DFT results

## monoclinic O3RhZn (space group No. 12), (001) face, slab: large
r2SCAN results
adsorption energy of O by r2SCAN: 3.65 eV
adsorption energy of OOH by r2SCAN: 3.99 eV
adsorption energy of O less that of OOH by r2SCAN: -0.34 eV